Formula & Space group & Functional & Result \\
\hline
Al2 Cl1 H6 Li1 O6 & P63/mcm & r2SCAN+rVV10 & vibrational entropy at 50 K 11 J/(mol K); vibrational entropy at 100 K 40 J/(mol K); vibrational entropy at 200 K 114 J/(mol K); vibrational entropy at 298 K 189 J/(mol K); vibrational entropy at 600 K 376 J/(mol K); vibrational entropy at 1000 K 541 J/(mol K) \\
Ca3Ga4Al4 & Immm & r²SCAN & E above hull 60 meV atom⁻¹; E_coh 3.29 eV/atom; density of states at the Fermi energy 0.25 per eV per atom; unenhanced Sommerfeld coefficient γ 6.5 mJ/(mol K²); density 3.70 g/cc \\